Calculated properties

Within r²SCAN with HSE06's opening, amorphous SiO2/largely crystalline HfO2 with a mixed oxide layer of 50% La and 50% Ta (remark: a learned potential made the glass) is found to have a calculated slab gap of 4.899 eV.